Simulation summary

crystal	space group	theory	result
RhCoMgGe	F4̄3m	DFT (r2SCAN)	mean Mg Bader volume 4.8 Å³; mean Co Bader volume 13.8 Å³; mean Rh Bader volume 19.4 Å³; mean Ge Bader volume 15.1 Å³
SnBa₃N	Pm3̄m	r2SCAN+rVV10	mean Ba Bader volume 29.5 Å³; mean Sn Bader volume 58.8 Å³; mean N Bader volume 19.1 Å³
Ce₂NiF₁₀·8H₂O	P2₁/c	r2SCAN+U+rVV10	mean Ce Bader volume 13.8 Å³; mean Ni Bader volume 8.9 Å³; mean O Bader volume 16.4 Å³; mean H Bader volume 1.7 Å³; mean F Bader volume 13.1 Å³
Pt₃Pd₃Rh	R3̄	DFT (r2SCAN)	mean Rh Bader volume 14.0 Å³; mean Pd Bader volume 14.3 Å³; mean Pt Bader volume 16.0 Å³
GaRuNiV	I4̄m2	DFT (r2SCAN)	mean V Bader volume 9.5 Å³; mean Ni Bader volume 12.2 Å³; mean Ru Bader volume 16.9 Å³; mean Ga Bader volume 12.0 Å³
Sc₄CSe₂	Cmmm	DFT (r2SCAN)	mean Sc Bader volume 14.8 Å³; mean C Bader volume 20.9 Å³; mean Se Bader volume 32.4 Å³
FeRbCsBr₄	P1̄	r2SCAN+U+rVV10	mean Cs Bader volume 40.0 Å³; mean Rb Bader volume 28.4 Å³; mean Fe Bader volume 14.1 Å³; mean Br Bader volume 41.8 Å³
Zn₄IrY₅	P4/mmm	DFT (r2SCAN)	mean Y Bader volume 16.7 Å³; mean Ir Bader volume 29.5 Å³; mean Zn Bader volume 26.9 Å³
MgSc₃C₄	Immm	DFT (r2SCAN)	mean Sc Bader volume 10.3 Å³; mean Mg Bader volume 5.2 Å³; mean C Bader volume 14.5 Å³
Ga₂NiZr₂	C2/m	DFT (r2SCAN)	mean Zr Bader volume 15.6 Å³; mean Ni Bader volume 16.4 Å³; mean Ga Bader volume 19.2 Å³
LiCsTeI₆	P312	r2SCAN+rVV10	mean Cs Bader volume 40.7 Å³; mean Li Bader volume 4.0 Å³; mean Te Bader volume 23.2 Å³; mean I Bader volume 51.7 Å³
Pt3Ge	Cmcm	DFT (r2SCAN)	mean Pt Bader volume 17.2 Å³; mean Ge Bader volume 11.5 Å³